r2SCAN meta-GGA run on RbMnH3 (space group Pm-3m) finished: magnetic moment = 0.00 μB/formula unit
BEEF-vdW run on monoclinic Mn₃In₂Al (space group No. 10) (remark: another spin order may be lower) finished: magnetic moment = 9.28 μB/formula unit
r2SCAN meta-GGA run on Sr2ThSi4O12 (space group P4/nbm) finished: magnetic moment = 0.00 μB per formula unit
DFT (PBEsol) run on Fe5Sn (space group P4/mmm) (remark: another spin order may be lower) finished: magnetic moment per formula unit = 10.53 μB